Formula  Symmetry  Method  DOS at the Fermi level (SOC included) [per eV per atom]  Atomization energy per atom with SOC [eV atom⁻¹]
Mn2FeCo2IrAl2  P-4m2  r²SCAN  0.47  4.61